Calculated properties

| Crystal | Space group | Case | Method | Result |
|---|---|---|---|---|
| Ba3 O9 Sn2 V1 | C2/m | - | HSE06 | theoretical band gap 2.87 eV |
| Be1 Co1 Fe1 V1 | F$\bar{4}$3m | - | r2SCAN | electrons per atom (filled shells, V 3d) 3.9; band centre from the valence band top (filled shells, V 3d) -2.94 eV; electrons per atom (filled shells, Fe 3d) 6.9; band centre from the valence band top (filled shells, Fe 3d) -2.06 eV; electrons per atom (filled shells, Co 3d) 7.8; band centre from the valence band top (filled shells, Co 3d) -2.53 eV |
| VIr/Ge(111) interface | - | - | r2SCAN | interface energy 0.89 J/m² |
| F8 Sb2 Zn1 | C2/m | - | HSE06 | theoretical least direct gap 5.85 eV |
| FrK4I5 | Immm | - | r2SCAN+rVV10 | energy of formation -1.67 eV per atom |
| WCo | Pmma | - | r2SCAN | density of states within about 0.2 eV of the Fermi level 0.828 states/eV per atom; mean Fermi velocity 3.936 10⁵ m/s |
| AgCr2O6 | P-1 | - | r2SCAN+U | field gradient Vzz (Ag) -3.53 ×10²¹ V/m²; field gradient's asymmetry (Ag) 0.78 |
| F3 O2 Os1 | Pc | - | r2SCAN+rVV10 | shear modulus 15.0 GPa; Young's modulus 36.9 GPa; Poisson ratio 0.23; density 6.03 g/cm³; hydrostatic bulk modulus 22.5 GPa; universal anisotropy index 0.58 |
| Bi1 Rh4 Sn3 Sr2 | P$\bar{4}$m2 | - | r2SCAN | field gradient Vzz (Sr) 1.51 ×10²¹ V/m²; field gradient's asymmetry (Sr) 0.78; quadrupole coupling size (Sr) 11.2 MHz; highest NQR line (Sr) 1.76 MHz; field gradient Vzz (Bi) -35.7 ×10²¹ V/m²; field gradient's asymmetry (Bi) 0.00 |
| Ba3Al2As4 | Pnma | (011) surface, ending in Ba over As | r2SCAN+rVV10 | surface energy 0.79 J/m² |
| Cu1 Hf1 K1 Se2 Te1 | P2$_{1}$/m | - | r2SCAN+rVV10 | field gradient Vzz (K) -0.78 ×10²¹ V/m²; field gradient's asymmetry (K) 0.48; quadrupole coupling size (K) 1.14 MHz; highest NQR line (K) 0.592 MHz; field gradient Vzz (Cu) 1.78 ×10²¹ V/m²; field gradient's asymmetry (Cu) 0.01 |
| C$_{17}$H$_{13}$N | C2/c | - | r2SCAN+rVV10 | electron mass (along b) 1.6 m_e; electron mass (along c) 3.8 m_e; electron mass (normal to the bc plane) 8.1 m_e |